Computed values

## HfZrN₂ in P6̄m2
LDA results
cell volume V: 45.20 Å³
number of formula units Z: 1
volume per atom: 11.30 Å³